DFT results

Compound  Space group  System  Method  Remark  Result
SbSeI  #62  for T = 300 K  r2SCAN+rVV10  -  50% quantile of the κL-weighted phonon frequency distribution 34 cm⁻¹; 90% quantile of the κL-weighted phonon frequency distribution 94 cm⁻¹
MoO(HSO4)(SO4)  #14  (100) surface plane, O termination above O and S, from the bulk band edges  HSE06  -  surface ionization energy 8.87 eV
GdNi2Ga3  P6/mmm  -  r²SCAN  -  zz component of the Gd electric-field-gradient tensor in its principal axis system 12.7 ×10²¹ V/m²; (Vxx − Vyy)/Vzz at the Gd site 0.01; magnitude of the Gd quadrupole coupling constant 390 MHz; max. NQR freq. (Gd) 195 MHz; zz component of the Ni electric-field-gradient tensor in its principal axis system 1.30 ×10²¹ V/m²; (Vxx − Vyy)/Vzz at the Ni site 0.07
FeCo (110) on a GdScO3 (001) substrate  -  -  r2SCAN+rVV10  this method failed a lab check: work of separation  work of separation (WoS) 1.93 J/m2
ScZrNi4Al2  P-6m2  -  r²SCAN  -  a-axis lattice constant 4.061 Å; c lattice constant 8.077 Å; ρ 6.116 g cm⁻³; ⟨dNN⟩ 2.497 Å
Cd3Te2S  #156  -  r2SCAN+rVV10 shifted to the HSE06 gap  -  computed energy difference ΔE (absorption onset minus band gap) 0.07 eV; photon energy at which the direct absorption coefficient reaches 10 μm⁻¹ 2.91 eV; α at 589 nm (direct transitions only) 3.8 per μm; η_max of an ideal 0.5 μm thick solar cell (direct transitions only) 27.1 %
CaCuBi  F-43m  -  r²SCAN  -  V/N 24.5 Å³/atom
anhydrite (CaSO4)  -  -  r²SCAN  -  dimensionless Fröhlich hole–LO-phonon coupling strength 8.0; Fröhlich coupling constant αe 2.7
Rb2KAgF6  #87  -  r²SCAN  -  formation energy from the elements -2.34 eV atom⁻¹
α-quartz SiO2  -  As substitutional on Si complexed with a Ge substitutional on Si  HSE06  -  association energy (positive if bound) for As(Si)⁺¹ + Ge(Si)⁰ ⇌ (As(Si)-Ge(Si))⁺¹ 0.08 eV
SrF2 (110) on a ScAlN2 (010) [wurtzite (10-10)] substrate  -  -  r2SCAN+rVV10  -  work of separation (WoS) 1.17 J/m2; minimum distance across the interface d_min 2.11 Å; interface dipole potential step ΔV -0.31 eV
Ti2FeCo3GaGe  #160  -  r²SCAN  -  shear modulus of elasticity 110 GPa; modulus of elasticity in tension 274 GPa
WFeB2  Amm2  -  r²SCAN  -  CIELAB lightness L* 79; CIELAB a* 0.00; CIELAB yellow-blue coordinate b* 6; C*ab 6
Cs2TlSbBr6  #14  -  HSE06  -  computed minimum direct band gap 1.96 eV; computed energy gap including spin-orbit interaction 1.45 eV; computed direct gap Eg,dir with spin-orbit coupling included 1.45 eV
Si0.86B0.14Ox glass  -  -  r2SCAN+rVV10  a learned potential made the glass  mass density 2.174 g cm⁻³; modulus of elasticity in tension 59.0 GPa; mean cationic coordination number ⟨CN⟩ 3.86; average distance between bonded atoms 1.594 Å; formation energy relative to the pure elements -2.92 eV atom⁻¹
PdTe4  #53  -  r2SCAN+rVV10  -  shear modulus of elasticity 11.2 GPa; modulus of elasticity in tension 30.8 GPa; lateral contraction ratio ν 0.38; ρ 7.29 g cm⁻³; K 38.7 GPa